{"formula": "rhombohedral Hf₆Ti₅N₁₂", "sg": "R3̄m", "xc": "r2SCAN", "conventional cell volume (hexagonal axes) [Å³]": 779.7, "number of formula units Z": 3}
{"formula": "orthorhombic Y₄BSe₃", "sg": "Cmmm", "xc": "r2SCAN", "conventional cell volume (Z = 2) [Å³]": 369.6}
{"formula": "tetragonal Ag₂Ni₅", "sg": "I4/mmm", "xc": "EAM (force field)", "cell volume V [Å³]": 180.7, "number of formula units Z": 2, "volume per atom [Å³]": 12.90}
{"formula": "trigonal SrPb₂Te₃", "sg": "P3̄m1", "xc": "HSE06", "cell volume V (Z = 1) [Å³]": 214.5}
{"formula": "hexagonal Rh₆ZnGaSn₄", "sg": "P6/mmm", "xc": "HSE06", "volume of the conventional unit cell [Å³]": 223.5, "number of formula units Z": 1}
{"formula": "MgAl2O4 spinel", "sg": "Fd-3m", "xc": "r2SCAN", "volume of the conventional unit cell (56 atoms) [Å³]": 528.6}
{"formula": "Ti7W6O30", "sg": "P3", "xc": "MACE-MPA-0 (machine-learned potential)", "unit cell volume (Z = 1) [Å³]": 548.9}
{"formula": "TiVO3", "sg": "R3c", "xc": "r2SCAN", "unit cell volume (hexagonal axes) [Å³]": 308.2, "number of atoms in the cell": 30}
{"formula": "tetragonal HfAu₂", "sg": "I4/mmm", "xc": "HSE06+D3", "cell volume [Å³]": 105.5, "number of atoms in the cell": 6, "volume per atom [Å³]": 17.59}
{"formula": "trigonal Ca₂Tl₂In₂N", "sg": "P3̄m1", "xc": "r2SCAN", "unit-cell volume (Z = 1) [Å³]": 174.7}
{"formula": "rhombohedral CaCsSCl", "sg": "R3m", "xc": "r2SCAN+rVV10+SOC", "cell volume V (hexagonal axes) [Å³]": 363.1, "number of atoms in the cell": 12, "volume per atom [Å³]": 30.26}
{"formula": "CdZn3S2Te2", "sg": "R3m", "xc": "SevenNet-0 (machine-learned potential)", "unit cell volume (hexagonal axes, 24 atoms) [Å³]": 624.9}
{"formula": "trigonal Sn₄C₃Ge", "sg": "P3m1", "xc": "vdW-DF-cx", "unit cell volume (8 atoms) [Å³]": 154.6}
{"formula": "orthorhombic CaYPt₂Ga", "sg": "Imm2", "xc": "r2SCAN", "unit cell volume (10 atoms) [Å³]": 208.1, "volume per atom [Å³]": 20.81}
{"formula": "monoclinic PtS₂O₈", "sg": "C2/m", "xc": "r2SCAN+rVV10", "volume of the conventional unit cell [Å³]": 277.8, "number of formula units Z": 2}
{"formula": "orthorhombic LiUO₃Cl", "sg": "Imma", "xc": "r2SCAN+rVV10", "unit cell volume (24 atoms) [Å³]": 439.9}
{"formula": "monoclinic Ba₇B₄S₁₃", "sg": "C2/c", "xc": "HSEsol", "unit-cell volume [Å³]": 2412, "number of atoms in the cell": 96, "volume per atom [Å³]": 25.12}
{"formula": "Cu2PbAs2", "sg": "I-42d", "xc": "r2SCAN", "unit cell volume (Z = 4) [Å³]": 433.5, "volume per atom [Å³]": 21.67}
{"formula": "tetragonal ordered Mg₀.₅Zn₀.₅Se", "sg": "P4̄m2", "xc": "PET-OMAD-S (machine-learned potential)", "unit-cell volume [Å³]": 96.90, "number of atoms in the cell": 4, "volume per atom [Å³]": 24.22}
{"formula": "hexagonal K₂HfO₃", "sg": "P6₃/mcm", "xc": "r2SCAN", "unit cell volume (Z = 4) [Å³]": 362.9, "volume per atom [Å³]": 15.12}
{"formula": "monoclinic SrBiO₂Br", "sg": "P2₁/m", "xc": "HSE06", "conventional cell volume (10 atoms) [Å³]": 232.9}
{"formula": "Bi2O3", "sg": "R3m", "xc": "rVV10", "volume of the conventional unit cell (hexagonal axes) [Å³]": 294.8, "number of atoms in the cell": 15}
{"formula": "B20 chromium monosilicide", "xc": "PET-OMat-S (machine-learned potential)", "unit-cell volume [Å³]": 96.59, "number of atoms in the cell": 8}
{"formula": "GeSb2S4", "sg": "R-3m", "xc": "rev-vdW-DF2", "unit cell volume (hexagonal axes, Z = 3) [Å³]": 469.2, "volume per atom [Å³]": 22.34}
{"formula": "tetragonal Ti₆GeSi", "sg": "P4̄", "xc": "r2SCAN", "cell volume [Å³]": 531.5, "number of formula units Z": 4}
{"formula": "orthorhombic GeSi₂O₆", "sg": "C222", "xc": "PET-OMAD-S (machine-learned potential)", "unit cell volume (Z = 2) [Å³]": 264.0}
{"formula": "tetragonal Cs₂Pb₂Cl₃I₃", "sg": "P4̄m2", "xc": "PBE", "conventional cell volume [Å³]": 455.6, "number of formula units Z": 1}
{"formula": "orthorhombic YLuS₃", "sg": "Cmcm", "xc": "LDA", "unit cell volume [Å³]": 412.1, "number of formula units Z": 4}
{"formula": "Nb2MoO8", "sg": "C2/m", "xc": "PET-OMAD-S (machine-learned potential)", "conventional cell volume (Z = 2) [Å³]": 303.1}
{"formula": "tetragonal Ta₂Al", "sg": "I4₁/amd", "xc": "r2SCAN+SOC", "unit cell volume (Z = 8) [Å³]": 410.5, "volume per atom [Å³]": 17.10}
{"formula": "orthorhombic ordered Cs₀.₅Rb₀.₅Cu₂As", "sg": "Pmm2", "xc": "WC", "unit-cell volume [Å³]": 184.5, "number of atoms in the cell": 8}
{"formula": "orthorhombic SnGeSi₄", "sg": "C222₁", "xc": "AM05", "unit cell volume [Å³]": 550.3, "number of formula units Z": 4}